Calculated properties

Y2AgIn3 intermetallic (space group No. 69) by r2SCAN meta-GGA => total magnetic moment 0.42 μB per formula unit
AuScO2 (gold scandium oxide) (space group No. 166) by HSE06 hybrid DFT => magnetic moment 0.00 μB/formula unit
B19 TiPt by r2SCAN0 => total spin moment 0.0 μB/formula unit
Ba4FeMo3O16 (barium iron molybdenum oxide) (space group No. 81) by r2SCAN+U => net moment 0.00 μB/formula unit
RbCuHgF6 (rubidium copper mercury fluoride) (space group No. 216) by r2SCAN meta-GGA => net magnetisation 0.00 μB per formula unit
Zr9Ir7In14 intermetallic (space group No. 225) by r2SCAN meta-GGA => total spin moment per formula unit 0.35 μB
SrCeCu2O4 (strontium cerium copper oxide) (space group No. 15) by r2SCAN meta-GGA => total magnetic moment per formula unit 0.00 μB
Ba2HfGeO6 (space group Fm-3m) by HSE06 hybrid DFT => net moment 0.00 μB/formula unit
SnMn3O7 (tin manganese oxide) (space group No. 11) by r2SCAN meta-GGA (remark: another spin order may be lower) => net magnetic moment 10.14 μB per formula unit
Cs2HgS (cesium mercury sulfide) (space group No. 225) by r2SCAN+rVV10 => total spin moment 0.00 μB per formula unit
Rb2Np(PO4)2 (space group No. 147) by r2SCAN+U => net magnetic moment 3.00 μB per formula unit
Co3WN5 (cobalt tungsten nitride) (space group No. 156) by r2SCAN meta-GGA (remark: the magnetic order is undecided) => net magnetisation per formula unit 2.8 μB
In3Ga5O12 (indium gallium oxide) (space group No. 230) by r2SCAN meta-GGA => total spin moment per formula unit 0.00 μB
Ag2Hg2GeO4 (space group No. 23) by HSEsol => net magnetic moment 0.00 μB per formula unit
Cr2Ag2SbS6 (space group No. 12) by LDA+U (remark: other calculations of this phase find no net moment) => net magnetisation 5.00 μB per formula unit
Ni20Cd9 (space group P321) by r2SCAN meta-GGA (remark: the magnetic order is undecided) => total magnetic moment 14.13 μB/formula unit
Cu3BiO4 (copper bismuth oxide) (space group No. 121) by DFT (PBEsol) => magnetic moment 0.42 μB per formula unit
Sr7CuIr16O48 (strontium copper iridium oxide) (space group No. 157) by r2SCAN meta-GGA => magnetic moment 7.00 μB/formula unit
Mn4Ir3Ge (manganese iridium germanide) (space group No. 47) by r2SCAN meta-GGA (remark: the magnetic order is undecided) => total magnetic moment 0.85 μB/formula unit
TiFeIr6 intermetallic (space group No. 187) by DFT (PBEsol) (remark: not the ground state) => magnetic moment per formula unit 1.93 μB
NaAg3Ge2O6 (space group No. 193) by r2SCAN meta-GGA => total magnetic moment 0.00 μB/formula unit
LiFe6Ga4 (space group R-3m) by PW91 (remark: another spin order may be lower) => magnetic moment 11.40 μB per formula unit
YCoSi (yttrium cobalt silicide) (space group No. 129) by r2SCAN meta-GGA => magnetic moment per formula unit 0.00 μB
Fe9Te8 (iron telluride) (space group No. 99) by r2SCAN meta-GGA (remark: the magnetic order is undecided) => magnetic moment 0.00 μB/formula unit
TaWCr2C4 (tantalum tungsten chromium carbide) (space group No. 12) by DFT (PBEsol) (remark: another spin order may be lower) => total spin moment per formula unit 2.81 μB
ScTaCo2Bi2 intermetallic (space group No. 122) by DFT (PBEsol) => total magnetic moment 0.00 μB/formula unit
Co3PtNi2 (space group P3m1) by HSE06 hybrid DFT (remark: another spin order may be lower) => net magnetic moment 7.84 μB per formula unit
BaNi2P2 (space group I4/mmm) by r2SCAN meta-GGA => magnetic moment 0.00 μB per formula unit
PtVCl6 (space group R-3) by r2SCAN+U => total spin moment 0.00 μB/formula unit
Er2MgSe4 (space group Pnma) by r2SCAN+rVV10 (remark: 4f moments left out) => total magnetic moment 0.00 μB/formula unit
moganite (SiO2) by r2SCAN meta-GGA => total magnetic moment 0.00 μB per formula unit
Bi2HfF11 (bismuth hafnium fluoride) (space group No. 72) by r2SCAN meta-GGA => total magnetic moment 0.00 μB/formula unit